formula  symmetry  theory  remark  result
TiCaTeO6  P312  SevenNet-0 (machine-learned potential)  -  unit cell volume 119.5 Å³; number of formula units Z 1; volume per atom 13.28 Å³
TaZrBa2O6  Fm-3m  HSE06 hybrid DFT  -  unit cell volume 566.4 Å³; number of formula units Z 4
NiBaPF  P4/nmm  optPBE-vdW  -  unit cell volume 153.3 Å³; number of formula units Z 2
GaHg2LiSe4  I-42m  HSE06+D3  -  unit cell volume 400.2 Å³; number of formula units Z 2
BiCsF4  P4/mmm  AM05  -  unit cell volume (Z = 1) 113.8 Å³
Pt5Rh2Fe  Fmmm  r2SCAN meta-GGA  -  unit cell volume (32 atoms) 470.4 Å³
CaBaTe2  Fd-3m  r2SCAN+rVV10  -  unit cell volume 2387 Å³; number of formula units Z 16; volume per atom 37.29 Å³
B3 ZnO  -  DFT-LDA  -  unit cell volume (Z = 4) 90.29 Å³; volume per atom 11.29 Å³
Sn3Si4Ge7  R3m  CHGNet 0.3.0 (machine-learned potential)  doubtful: it relaxed to a cell whose proportions differ from the given one's by over 8%  unit cell volume (hexagonal axes) 1052 Å³; number of atoms in the cell 42
Ba2Pd2SeS3  Ima2  r2SCAN meta-GGA  -  unit cell volume 850.8 Å³; number of formula units Z 4
SnGeSi  Imm2  PET-OMat-S (machine-learned potential)  -  unit cell volume 316.3 Å³; number of atoms in the cell 12; volume per atom 26.36 Å³
Ga2Pd3Y  P6/mmm  r2SCAN meta-GGA  -  unit cell volume 104.9 Å³; number of formula units Z 1
Ag2Pt  Immm  r2SCAN+rVV10  -  unit cell volume (Z = 2) 97.14 Å³; volume per atom 16.19 Å³
Y8As3PSe4  R-3m  r2SCAN meta-GGA  -  unit cell volume (hexagonal axes) 1160 Å³; number of atoms in the cell 48; volume per atom 24.16 Å³
Ga2Ba3Si4  C2/m  DFT (PBEsol)  -  unit cell volume 452.9 Å³; number of atoms in the cell 18
PbCu2BeS4  I-42m  SevenNet-0 (machine-learned potential)  -  unit cell volume (16 atoms) 310.5 Å³
Mg8S7Se  P3m1  PW91  -  unit cell volume 385.4 Å³; number of formula units Z 1
Pt4Gd3Ge4  I-43m  PBE+U  -  unit cell volume (Z = 2) 464.9 Å³; volume per atom 21.13 Å³
antifluorite Mg2Sn  Fm-3m  r2SCAN meta-GGA  -  unit cell volume 310.0 Å³; number of atoms in the cell 12
AlRbS2  Ama2  DFT-LDA  -  unit cell volume (Z = 4) 460.0 Å³; volume per atom 28.75 Å³
CuBa2Sb2  C2/m  r2SCAN+rVV10  -  unit cell volume 657.0 Å³; number of formula units Z 4
LiTbCr2O8  P-4n2  r2SCAN meta-GGA  -  unit cell volume (Z = 2) 349.7 Å³
HgCdK2Sb2  P-6m2  SCAN  -  unit cell volume (6 atoms) 203.8 Å³
HfB  Cmcm  r2SCAN meta-GGA  -  unit cell volume 102.9 Å³; number of formula units Z 4
Rh6CuGa5  Cmmm  r2SCAN meta-GGA  -  unit cell volume (24 atoms) 320.2 Å³
W3N5H3  R3m  HSE06 hybrid DFT  -  unit cell volume (hexagonal axes, 33 atoms) 304.3 Å³
Ga6Ni5Mn  Immm  DFT (PBEsol)  not the ground state  unit cell volume (24 atoms) 287.4 Å³; volume per atom 11.98 Å³
GaCuTe2  R-3m  r2SCAN meta-GGA  -  unit cell volume (hexagonal axes, Z = 3) 271.0 Å³
Zr2SrBaO6  Cmmm  r2SCAN meta-GGA  -  unit cell volume (20 atoms) 289.4 Å³; volume per atom 14.47 Å³
In4Mg4Ba5  I4/m  r2SCAN meta-GGA  -  unit cell volume 922.7 Å³; number of formula units Z 2
AlReO4  I-4m2  r2SCAN meta-GGA  -  unit cell volume (Z = 2) 133.1 Å³
AmCl4  P-1  r2SCAN+rVV10  -  unit cell volume (Z = 2) 280.6 Å³; volume per atom 28.06 Å³